Calculated properties

crystal & symmetry & system & functional & remark & lowest ω_opt(Γ) (< 0 if imaginary) [cm⁻¹] \\
\hline
PtNi3S6 & R3 & - & r²SCAN & - & 137.1 \\
ordered Ba0.25Sr0.75S & P4/mmm & - & SevenNet-l3i5 (machine-learned potential) & - & 48.59 \\
Cu3AsSe4 & I-42m & +3% shear strain between [110] and [001] & GGA-PBEsol & - & 61.45 \\
SrCP2 & R-3m & - & GGA-PBEsol & - & 98.28 \\
SnAgGe & F-43m & - & r²SCAN & - & 83.10 \\
CsCl-type RhIn & Pm-3m & -2% biaxial strain in the (001) plane & HSE03 & - & 168.1 \\
In3NbTe2 & I4/mmm & on the lattice of In3SbTe2 & GGA-PBEsol & - & -66.43 \\
Ta2AlC MAX phase & P63/mmc & - & GGA-PBEsol & - & 64.29 \\
NaCaLuH6 & P-6 & at 2.5 GPa & GGA-PBEsol & - & 61.10 \\
TiCo2Pt & P4/mmm & - & EAM (force field) & doubtful: it relaxed to a cell whose proportions differ from the given one's by over 8% & 140.8 \\
MgCr5Te8 & F-43m & - & MACE-MPA-0 (machine-learned potential) & - & 57.79 \\
Mo2Ru4AgAl & R-3m & - & r²SCAN & - & 122.4 \\
Co2MnAl & P4/mmm & - & r²SCAN & - & 187.0 \\
TiSeTe & P-3m1 & - & rev-vdW-DF2 & - & 34.56 \\
Sr2BiSbO6 & R-3 & - & HSE & - & 72.62 \\
Al6TeO12 & R-3 & - & MACE-MPA-0 (machine-learned potential) & - & 220.2 \\
MgBeGe2Sb4 & I-4 & - & GGA-PBEsol & - & 47.31 \\
GaF & Imma & - & rVV10 & - & 53.80 \\
CaSn2Bi & P4/mmm & - & MACE-MPA-0 (machine-learned potential) & - & 23.47 \\
WMo2S5Se & P3m1 & - & rVV10 & - & 22.06 \\
V8Au & I4/mmm & -2% biaxial strain in the (001) plane & PET-OMat-S (machine-learned potential) & - & 116.3 \\
ZrSn2S3Se3 & P3m1 & +1.5% uniaxial strain along [11-20] & HSE06+D3(BJ) & - & 25.94 \\
HgZn4STe4 & I-4 & - & Stillinger-Weber (force field) & - & 73.22 \\
ordered Hg0.75Zn0.25Se & R3m & - & GGA-PBEsol & - & 19.74 \\
Cs2AuI & R3m & - & PET-MAD-S 1.6 (machine-learned potential) & - & 38.95 \\
PdSnF6 & R-3 & +1.5% biaxial strain in the (0001) plane & PET-MAD-S 1.6 (machine-learned potential) & - & -67.95 \\
WAlO4 & C2/m & +2% biaxial strain in the (001) plane & HSE & - & 151.2 \\
ordered CaMgAu2Al0.5Ga0.5 & C222 & -4.5% biaxial strain in the (010) plane & HSE & - & 22.54 \\
Ba2MnO3 & Immm & on the lattice of Sr2MnO3 & GGA-PBEsol & - & 105.0 \\
MgTi2Ir3 & P4/mmm & - & r²SCAN & - & 72.81 \\
ordered In0.6Ga0.4P0.4Sb0.6 & C2 & +1.6% biaxial strain in the (010) plane, other dimensions held & GGA-PBEsol & - & 57.89 \\
LaZr2Ir2 & I4/mmm & - & r²SCAN & - & 72.86 \\